Computed values

When the aluminum iron nickel carbide AlFeNi₂C (No. 123) is calculated with PBEsol, the conventional cell volume (5 atoms) is 51.33 Å³.
When BaLaPd4GeSi3 (P4/nmm) is calculated with r2SCAN, the conventional cell volume is 402.0 Å³, the number of atoms in the cell is 20 and the volume per atom is 20.10 Å³.
When TaNbMoAu intermetallic (No. 129) is calculated with r2SCAN, the conventional cell volume is 137.6 Å³ and the number of formula units Z is 2.
When Ti3Co4Ge3 (Imm2) is calculated with r2SCAN, the conventional cell volume is 271.0 Å³ and the number of formula units Z is 2.
When the copper iridium sulfide CuIrS₂ (No. 166) is calculated with optB88-vdW, the conventional cell volume (hexagonal axes, 12 atoms) is 226.0 Å³.
When Li4CuAg3S4 (I-42m) is calculated with PBEsol, the conventional cell volume (Z = 2) is 394.8 Å³ and the volume per atom is 16.45 Å³.
We ran MS1 on KSbSe₂ (No. 127) and found that its conventional cell volume (8 atoms) is 241.7 Å³.
We ran r2SCAN on Ca5La (P-6m2) and found that its conventional cell volume (Z = 1) is 255.1 Å³ and its volume per atom is 42.51 Å³.
When the copper aluminum iron sulfide Cu₂AlFeS₄ (No. 82) is calculated with PET-OMat-S (machine-learned potential), the conventional cell volume is 296.9 Å³, the number of formula units Z is 2 and the volume per atom is 18.56 Å³.
We ran r2SCAN+rVV10 on At₃Sc (No. 12) and found that its conventional cell volume is 660.2 Å³ and its number of atoms in the cell is 16.
When InSb₂Te₄ (No. 12) is calculated with rev-vdW-DF2, the conventional cell volume (14 atoms) is 445.1 Å³ and the volume per atom is 31.79 Å³.
When CInZr₂ MAX phase (No. 194) is calculated with r2SCAN+SOC, the conventional cell volume (8 atoms) is 147.2 Å³.
When Ge₂O₈SiW (No. 35) is calculated with PBEsol, the conventional cell volume is 232.3 Å³, the number of formula units Z is 2 and the volume per atom is 9.680 Å³.
We ran r2SCAN on vacancy-ordered double perovskite Cl₆Cs₂W and found that its conventional cell volume is 1089 Å³ and its number of formula units Z is 4.
When the magnesium cadmium oxide Mg₂CdO₃ (No. 164) is calculated with r2SCAN, the conventional cell volume (6 atoms) is 63.00 Å³ and the volume per atom is 10.50 Å³.
When Mg2Zn3Se4Te (R3m) is calculated with SevenNet-l3i5 (machine-learned potential), the conventional cell volume (hexagonal axes) is 786.5 Å³, the number of formula units Z is 3 and the volume per atom is 26.22 Å³.